We ran r2SCAN+rVV10 shifted to the HSE06 gap on LiBiSnCl6 (P-31c) and found that its static refractive index n(0) is 2.11, its high-frequency dielectric constant is 4.45, its index of refraction n for 589 nm light is 2.22, its birefringence Δn at long wavelengths is 0.014, its birefringence (λ = 589 nm) is 0.008 and its Abbe's number is 13.

We ran DFT-r2SCAN on Sc3TiSn2C2 (P3m1) and found that its EFG tensor eigenvalue V_zz for Ti is 1.20 ×10²¹ V/m², its electric field gradient asymmetry η at the titanium nucleus is 0.00, its magnitude of C_Q(Ti) is 7.20 MHz and its highest-frequency Ti NQR line is 1.54 MHz.

We ran vdW-DF2 on CoMn8 (I4/mmm) (remark: not the ground state; doubtful) and found that its mean atomic volume is 11.3 A^3/atom.

When Sr4RhNbO8 (Cmmm) is calculated with DFT-HSE06, the high-frequency dielectric constant is 4.46, the refractive index n is 2.11, the optical birefringence is 0.064, the normal-incidence reflectivity from ε_∞ is 0.128 and the electronic contribution to the polarizability is 25.1 Å³ per formula unit.